Simulation summary

Q: What does PET-OMat-S (machine-learned potential) give for HfTiFe4Al2 [P4/mmm] (1 + 1 superlattice)?
A: The compression modulus is 161 GPa.

Task: estimate the DFT-r2SCAN result for Ag2NiTi2S6 [P-31m].
Answer: total magnetic moment per atom 0.0 μB per atom

Task: estimate the r2SCAN with spin–orbit coupling result for holes in CuAg2PO4 [P1] (remark: The undoped crystal's own electrons and holes change the coefficient by 10 μV/K or more up to 10¹⁹ per cm³ at 600 K and up to 10²⁰ at 900 K, and the second set's often at heavier doping and lower temperature too. Those values, of which some even have their sign reversed, hang on the gap, and on giving electrons and holes the same relaxation time. r2SCAN usually makes a gap too narrow. HSE06 gives these bands a gap of 1.60 eV).
Answer: thermopower at 300 K for a doping level of 1e+18 cm⁻³ 667 μV/K, thermopower at 300 K for a doping level of 1e+19 cm⁻³ 470 μV/K, thermopower at 300 K for a doping level of 1e+20 cm⁻³ 277 μV/K and thermopower at 300 K for a doping level of 1e+21 cm⁻³ 112 μV/K

Q: What does DFT-r2SCAN give for SrPdP2O8 [C2/c]?
A: The elastic constant C11 is 99.8 GPa, the elastic constant C12 is 68.6 GPa, the elastic constant C13 is 37.2 GPa, the elastic constant C22 is 204 GPa, the elastic constant C23 is 67.7 GPa and the elastic constant C33 is 147 GPa.